Calculated properties

rhombohedral Cs4RaSbBr3 (space group R3m) by HSE06 hybrid DFT → computed least direct gap 1.51 eV
cubic Sb4Si3S12 (space group P23) by HSE06 hybrid DFT → computed band gap 1.49 eV